DFT results

Q: What does SevenNet-l3i5 (machine-learned potential) give for CdGeTeO6 (P312, #149)?
A: The unit cell volume is 113.1 Å³ and the number of formula units Z is 1.

Task: estimate the r2SCAN meta-GGA result for Au2MoO4 (C2/c, #15).
Answer: unit cell volume (28 atoms) 401.8 Å³

Q: What does r²SCAN+rVV10 give for SrAl4 (I4/mmm, #139)?
A: The unit cell volume (10 atoms) is 217.3 Å³.

Q: What does HSE06 hybrid DFT give for LaCuSn (P63mc) (remark: doubtful)?
A: The unit cell volume (Z = 2) is 151.2 Å³.

Q: What does r2SCAN meta-GGA give for CdVO3 (Cmcm, #63)?
A: The cell volume V (Z = 4) is 323.0 Å³ and the volume per atom is 16.15 Å³.

Q: What does PET-OMat-S (machine-learned potential) give for FeGa (Pm-3m, #221)?
A: The unit cell volume (2 atoms) is 24.23 Å³.

Q: What does HSEsol give for SiGe (C2/c, #15)?
A: The unit cell volume is 335.9 Å³ and the number of formula units Z is 8.

Task: estimate the r2SCAN meta-GGA result for Zr3Ir2PdGaAl2 (Amm2, #38).
Answer: unit-cell volume 312.2 Å³, number of formula units Z 2 and volume per atom 17.34 Å³

Q: What does r2SCAN meta-GGA give for LaY(AsO4)2 (I-4, #82)?
A: The conventional cell volume is 300.0 Å³, the number of atoms in the cell is 24 and the volume per atom is 12.50 Å³.

Task: estimate the PET-OMat-S (machine-learned potential) result for In2GaSb3 (P3m1, #156).
Answer: conventional cell volume 206.5 Å³ and number of atoms in the cell 6

Q: What does r²SCAN+rVV10 give for K2Na2BaP2 (R-3m, #166)?
A: The unit cell volume (hexagonal axes, Z = 3) is 597.4 Å³.

Q: What does r2SCAN meta-GGA give for Li11Pd4 (P-6m2, #187)?
A: The unit cell volume is 216.8 Å³ and the number of atoms in the cell is 15.

Task: estimate the DFT (PBEsol) result for Ba3Sn2S7 (I4/mmm).
Answer: unit cell volume (Z = 2) 623.2 Å³ and volume per atom 25.97 Å³

Q: What does GFN1-xTB (tight binding) give for ordered Sn0.5Ge0.25Si0.25 (Pmm2, #25)?
A: The unit cell volume (4 atoms) is 110.5 Å³.

Q: What does vdW-DF give for NaI3 (I4/mmm, #139)?
A: The unit cell volume (8 atoms) is 350.8 Å³.

Q: What does r²SCAN+D4 give for TaSe3 (P21/m)?
A: The cell volume V (Z = 6) is 525.8 Å³ and the volume per atom is 21.91 Å³.

Q: What does r2SCAN meta-GGA give for Ti8C3N2 (C2/m, #12)?
A: The volume of the conventional unit cell is 313.0 Å³ and the number of atoms in the cell is 26.

Q: What does BLYP give for Y2CoPtB (P4/mmm, #123)?
A: The cell volume V (5 atoms) is 97.03 Å³ and the volume per atom is 19.41 Å³.

Q: What does BEEF-vdW give for LaTaN2O (P4mm, #99)?
A: The cell volume V is 69.77 Å³ and the number of formula units Z is 1.

Q: What does r2SCAN meta-GGA give for Au3NbTe4 (P63/mmc, #194)?
A: The unit cell volume (16 atoms) is 402.6 Å³ and the volume per atom is 25.16 Å³.

Task: estimate the rev-vdW-DF2 result for GeBi2Sb2S7 (P3m1, #156).
Answer: unit cell volume 291.3 Å³ and number of formula units Z 1

Task: estimate the DFT (PBEsol) result for BaLa2SnO6 (R3).
Answer: unit cell volume (hexagonal axes, 30 atoms) 498.4 Å³ and volume per atom 16.61 Å³

Task: estimate the r2SCAN meta-GGA result for Tl32BiO3(PO4)(P2O7)7 (P3m1, #156).
Answer: cell volume (Z = 1) 1770 Å³

Q: What does PET-OMat-S (machine-learned potential) give for Ba6Pt5O15 (R32, #155)?
A: The volume of the unit cell (hexagonal axes, Z = 3) is 1273 Å³ and the volume per atom is 16.32 Å³.

Task: estimate the SevenNet-0 (machine-learned potential) result for lutetium niobate (LuNbO4) (P-4m2, #115).
Answer: unit cell volume (6 atoms) 67.27 Å³ and volume per atom 11.21 Å³

Task: estimate the r2SCAN meta-GGA result for magnesium tantalate (MgTa2O6) (Pbcn, #60).
Answer: unit cell volume (Z = 4) 414.7 Å³

Q: What does DFT (PBEsol) give for Cu2MnPbS4 (I-42m, #121)?
A: The conventional cell volume (16 atoms) is 320.8 Å³ and the volume per atom is 20.05 Å³.

Q: What does r2SCAN meta-GGA give for In2GaAlP4 (P-4m2, #115)?
A: The unit cell volume is 183.1 Å³, the number of atoms in the cell is 8 and the volume per atom is 22.89 Å³.

Task: estimate the r2SCAN meta-GGA result for Ni2CrWO8 (P1, #1).
Answer: cell volume (12 atoms) 119.8 Å³

Q: What does DFT (PBEsol) give for KLiNb2Se4 (P-3m1, #164)?
A: The unit cell volume is 159.1 Å³ and the number of atoms in the cell is 8.

Q: What does DFT (PBE) give for Sr4Al2TaNbO12 (I4/mmm, #139)?
A: The volume of the conventional unit cell (40 atoms) is 493.6 Å³.

Q: What does r2SCAN meta-GGA give for Mg3Zn12SiTe16 (I-4m2)?
A: The cell volume is 1922 Å³ and the number of formula units Z is 2.